Simulation summary

Zn5Cd (P-62m, No. 189) / r²SCAN / cell volume V: 93.08 Å³ / number of atoms in the cell: 6 / volume per atom: 15.51 Å³
LiNi2Fe2ScO4(BO3)2 (Pbam) / r2SCAN+U / cell volume V (36 atoms): 349.9 Å³